orthorhombic Cs2FeO(PO4) [Ama2] / r2SCAN+U / net moment 0.00 μB/formula unit
Na2S [P63/mmc] / HSE06 / net moment 0.00 μB/formula unit
trigonal intermetallic CoAgAl2 [P-3m1] / PBEsol+SOC (remark: another spin order may be lower) / net moment 0.71 μB/formula unit
monoclinic calcium nickel scandium oxide (CaNiScO4) [Pc] / r2SCAN+U / net moment 1.00 μB/formula unit
L21 ScCu2In / r2SCAN / net moment 0.00 μB/formula unit
hexagonal Ca4(O2)F6 [P63/mmc] / r2SCAN+rVV10 / net moment 0.00 μB/formula unit
trigonal magnesium zinc arsenide (MgZn2As2) [P-3m1] / B3LYP / net moment 0.00 μB/formula unit
tetragonal potassium calcium nickel fluoride (K3CaNi2F9) [P4/mmm] / r2SCAN / net moment 0.00 μB/formula unit
trigonal PdGe2O6 [P-31m] / r2SCAN / net moment 0.00 μB/formula unit
orthorhombic K2MgGeS4 [Fddd] / r2SCAN+rVV10 / net moment 0.00 μB/formula unit
RbGd2H2O2 [P63/mmc] / r2SCAN (remark: the magnetic order is undecided) / net moment 14.68 μB/formula unit
hexagonal lanthanum magnesium nickel boride (LaMgNi8B2) [P6/mmm] / r2SCAN / net moment 0.00 μB/formula unit
K6CuBiO2 [Cmmm] / r2SCAN+rVV10 / net moment 0.00 μB/formula unit
tetragonal thallium tin antimonide (TlSn2Sb) [P4/mmm] / r2SCAN+rVV10 / net moment 0.00 μB/formula unit
trigonal potassium niobium tungsten oxide (KNbWO6) [P3] / r2SCAN / net moment 0.00 μB/formula unit
cubic aluminum chromium fluoride (AlCrF6) [Fm-3m] / PBE / net moment 0.00 μB/formula unit
Ca4GeN4 [P21/c] / r2SCAN / net moment 0.00 μB/formula unit
monoclinic lithium iron fluoride (LiFe2F6) [C2/m] / r2SCAN+U (remark: the magnetic order is undecided) / net moment 1.00 μB/formula unit
Ba3Sn2P4 [P21/c] / r2SCAN+rVV10 / net moment 0.00 μB/formula unit
tetragonal uranium osmium antimonide (U3Os3Sb4) [I-42d] / r2SCAN+rVV10 / net moment 2.43 μB/formula unit
La5Sb2 [C2/c] / r2SCAN+rVV10 / net moment 0.00 μB/formula unit
Mn16O31Cl [Fmm2] / r2SCAN+U / net moment 0.29 μB/formula unit
orthorhombic FeB (iron monoboride) [Cmcm] / r2SCAN / net moment 1.87 μB/formula unit
orthorhombic cesium cadmium chromium fluoride (CsCdCrF6) [Imma] / r2SCAN / net moment 0.00 μB/formula unit
SrCo2F6 [P-31m] / r2SCAN+U / net moment 6.00 μB/formula unit
orthorhombic TiP2 (titanium diphosphide) [Pnma] / r2SCAN / net moment 0.00 μB/formula unit
orthorhombic zirconium molybdenum nitride (ZrMo2N4) [Immm] / r2SCAN / net moment 0.00 μB/formula unit
trigonal Zn8TeSe4S3 [P3m1] / r2SCAN / net moment 0.00 μB/formula unit
tetragonal BaC2 (barium acetylide) [P42/mnm] / r2SCAN / net moment 0.00 μB/formula unit
tetragonal intermetallic EuAg3Ga [I4mm] / PBEsol (remark: another spin order may be lower) / net moment 7.10 μB/formula unit
SrSi2B2O8 [Pnma] / r2SCAN / net moment 0.00 μB/formula unit
monoclinic Co2TeSe3 [Pc] / r2SCAN / net moment 2.00 μB/formula unit